MACE-MPA-0 (machine-learned potential) predicts that SnZnO₃ (C2/m) has a volume of the unit cell of 255.1 Å³ and a number of formula units Z of 4.
SevenNet-l3i5 (machine-learned potential) gives Mo₃Nb₂Ta (Cmm2) a volume of the unit cell (12 atoms) of 204.4 Å³ and a volume per atom of 17.03 Å³.